First-principles data

r²SCAN+U+rVV10 predicts that rhombohedral MnNaBr3 (R-3) has a distance to the next valence band of its spin of 0.00 eV.
r²SCAN+U predicts that rhombohedral Cr3MgTl2F12 (R-3m) has a mean Bader basin volume (Tl) of 34.4 Å³, a mean Bader basin volume (Mg) of 4.4 Å³, a mean Bader basin volume (Cr) of 8.1 Å³ and a mean Bader basin volume (F) of 14.7 Å³.
r2SCAN gives LN-type SnZnO3 (at T = 600 K) a lattice thermal conductivity of 3.8 W/(m K), an isotopically pure lattice thermal conductivity of 3.8 W/(m K), a lattice thermal conductivity in 100 nm grains of 2.9 W/(m K), a lattice thermal diffusivity of 1.1 mm²/s, an isochoric heat capacity of 3.43 MJ/(m³ K) and a heat capacity weighted anharmonic linewidth percent of frequency of 5.2.
MACE-MPA-0 (machine-learned potential) predicts that cubic PbSnTi6 (F4_132) (2/2 SL) has a volume of 18.2 Å³/atom.